We ran r2SCAN+U on CuMgPdO4 in Imma and found that its mean Bader basin volume (Cu) is 9.2 Å³, its mean Bader basin volume (Mg) is 5.4 Å³, its mean Bader basin volume (Pd) is 10.7 Å³ and its mean Bader basin volume (O) is 13.0 Å³.

We ran r²SCAN on the zirconium osmium palladium antimonide Zr2OsPdSb2 in I-42d, No. 122 and found that its mean Bader basin volume (Zr) is 15.0 Å³, its mean Bader basin volume (Os) is 24.6 Å³, its mean Bader basin volume (Pd) is 21.9 Å³ and its mean Bader basin volume (Sb) is 25.7 Å³.

We ran r2SCAN+rVV10 on C15H18N2O4 in P-1, No. 2 and found that its mean Bader basin volume (C) is 9.1 Å³, its mean Bader basin volume (H) is 6.4 Å³, its mean Bader basin volume (O) is 13.4 Å³ and its mean Bader basin volume (N) is 15.3 Å³.

We ran r2SCAN+rVV10 on C14H10N4O6S in P-1, No. 2 and found that its mean Bader basin volume (C) is 9.7 Å³, its mean Bader basin volume (H) is 5.8 Å³, its mean Bader basin volume (O) is 15.9 Å³, its mean Bader basin volume (N) is 7.6 Å³ and its mean Bader basin volume (S) is 25.4 Å³.

When BaZnGa2 in R-3m is calculated with r²SCAN, the mean Bader basin volume (Ba) is 30.0 Å³, the mean Bader basin volume (Zn) is 20.1 Å³ and the mean Bader basin volume (Ga) is 25.3 Å³.

We ran r2SCAN+rVV10 on the potassium scandium selenide KScSe4 in P4/nbm, No. 125 and found that its mean Bader basin volume (K) is 21.2 Å³, its mean Bader basin volume (Sc) is 10.9 Å³ and its mean Bader basin volume (Se) is 29.0 Å³.

When intermetallic TaMn2 in Fd-3m, No. 227 is calculated with r²SCAN, the mean Bader basin volume (Ta) is 15.7 Å³ and the mean Bader basin volume (Mn) is 12.8 Å³.

When the titanium tantalum boride Ti3Ta2B6 in Cmmm, No. 65 is calculated with r²SCAN, the mean Bader basin volume (Ti) is 8.9 Å³, the mean Bader basin volume (Ta) is 13.9 Å³ and the mean Bader basin volume (B) is 9.7 Å³.

We ran r2SCAN+rVV10 on CuMgIn2Te4 in I-42m and found that its mean Bader basin volume (Cu) is 17.6 Å³, its mean Bader basin volume (Mg) is 8.0 Å³, its mean Bader basin volume (In) is 27.1 Å³ and its mean Bader basin volume (Te) is 46.5 Å³.

We ran r²SCAN on Ce2PS in I41/amd and found that its mean Bader basin volume (Ce) is 21.5 Å³, its mean Bader basin volume (P) is 30.8 Å³ and its mean Bader basin volume (S) is 28.0 Å³.

We ran r²SCAN on the scandium manganese cobalt phosphide ScMnCoP2 in I-4m2, No. 119 and found that its mean Bader basin volume (Sc) is 10.4 Å³, its mean Bader basin volume (Mn) is 10.7 Å³, its mean Bader basin volume (Co) is 11.3 Å³ and its mean Bader basin volume (P) is 15.8 Å³.

When intermetallic Ba6AgZn5 in Cmmm, No. 65 is calculated with r²SCAN, the mean Bader basin volume (Ba) is 31.2 Å³, the mean Bader basin volume (Ag) is 38.7 Å³ and the mean Bader basin volume (Zn) is 36.4 Å³.

When RbLi2Br2Cl in Cmcm is calculated with r2SCAN+rVV10, the mean Bader basin volume (Rb) is 30.5 Å³, the mean Bader basin volume (Li) is 3.5 Å³, the mean Bader basin volume (Br) is 44.2 Å³ and the mean Bader basin volume (Cl) is 35.5 Å³.

We ran r²SCAN on intermetallic Sr2Zn2In in C2/c, No. 15 and found that its mean Bader basin volume (Sr) is 21.9 Å³, its mean Bader basin volume (Zn) is 28.1 Å³ and its mean Bader basin volume (In) is 38.0 Å³.

When the copper zinc rhodium fluoride CuZnRhF6 in P42nm, No. 102 is calculated with r²SCAN, the mean Bader basin volume (Cu) is 10.6 Å³, the mean Bader basin volume (Zn) is 8.9 Å³, the mean Bader basin volume (Rh) is 12.8 Å³ and the mean Bader basin volume (F) is 12.6 Å³.

When Tl2MnZr2Te6 in C2/m is calculated with r2SCAN+rVV10, the mean Bader basin volume (Tl) is 31.6 Å³, the mean Bader basin volume (Mn) is 13.9 Å³, the mean Bader basin volume (Zr) is 15.3 Å³ and the mean Bader basin volume (Te) is 41.0 Å³.

When intermetallic Sr4Ag2In in R-3m, No. 166 is calculated with r²SCAN, the mean Bader basin volume (Sr) is 24.8 Å³, the mean Bader basin volume (Ag) is 50.5 Å³ and the mean Bader basin volume (In) is 44.5 Å³.

We ran r2SCAN+U on the strontium silver plutonium chloride SrAgPuCl6 in P-31c, No. 163 and found that its mean Bader basin volume (Ag) is 21.2 Å³, its mean Bader basin volume (Sr) is 19.0 Å³, its mean Bader basin volume (Pu) is 20.6 Å³ and its mean Bader basin volume (Cl) is 33.3 Å³.

When Pd2CaAsP in I4mm, No. 107 is calculated with r²SCAN, the mean Bader basin volume (Ca) is 13.4 Å³, the mean Bader basin volume (Pd) is 18.4 Å³, the mean Bader basin volume (As) is 20.7 Å³ and the mean Bader basin volume (P) is 17.9 Å³.

We ran r²SCAN on intermetallic Ta2WRh in P4/mmm, No. 123 and found that its mean Bader basin volume (Ta) is 14.2 Å³, its mean Bader basin volume (W) is 18.3 Å³ and its mean Bader basin volume (Rh) is 18.7 Å³.

We ran r²SCAN on intermetallic BaZnSn in P63/mmc, No. 194 and found that its mean Bader basin volume (Ba) is 30.3 Å³, its mean Bader basin volume (Zn) is 24.6 Å³ and its mean Bader basin volume (Sn) is 40.2 Å³.

When La3CoTe in P63/m is calculated with r2SCAN+rVV10, the mean Bader basin volume (La) is 27.9 Å³, the mean Bader basin volume (Co) is 20.9 Å³ and the mean Bader basin volume (Te) is 38.5 Å³.

We ran r²SCAN on La3Y7 in C2/m and found that its mean Bader basin volume (La) is 37.3 Å³ and its mean Bader basin volume (Y) is 33.4 Å³.

We ran r²SCAN on Li2InNpO6 in R3 and found that its mean Bader basin volume (Li) is 3.1 Å³, its mean Bader basin volume (In) is 11.6 Å³, its mean Bader basin volume (Np) is 13.1 Å³ and its mean Bader basin volume (O) is 14.2 Å³.